## CaTaAsO6 (space group P-31c)
DFT (r2SCAN) results
K/G: 2.05
longitudinal wave speed c$_L$: 5.84 km s⁻¹
v$_t$: 3.17 km s⁻¹
average elastic wave velocity v$_m$: 3.54 km s⁻¹
T$_{Debye}$: 455 K
theoretical minimum κ$_L$: 1.3 W/(m·K)

## Al$_4$GaMo (space group No. 182)
DFT (r2SCAN) results
remark: metallic, and in good metals electrons carry most of the heat
K/G: 1.29
longitudinal wave speed c$_L$: 7.31 km s⁻¹
v$_t$: 4.52 km s⁻¹
average elastic wave velocity v$_m$: 4.98 km s⁻¹
T$_{Debye}$: 599 K
theoretical minimum κ$_L$: 1.5 W/(m·K)

## GeHf$_4$P (space group No. 124)
DFT (r2SCAN) results
remark: metallic, and in good metals electrons carry most of the heat
K/G: 1.41
longitudinal wave speed c$_L$: 4.85 km s⁻¹
v$_t$: 2.93 km s⁻¹
average elastic wave velocity v$_m$: 3.24 km s⁻¹
T$_{Debye}$: 365 K
theoretical minimum κ$_L$: 0.85 W/(m·K)

## MnPtSb$_2$Ti$_2$ (space group No. 160)
DFT (r2SCAN) results
remark: metallic, and in good metals electrons carry most of the heat
K/G: 1.86
longitudinal wave speed c$_L$: 4.71 km s⁻¹
v$_t$: 2.63 km s⁻¹
average elastic wave velocity v$_m$: 2.93 km s⁻¹
T$_{Debye}$: 326 K
theoretical minimum κ$_L$: 0.77 W/(m·K)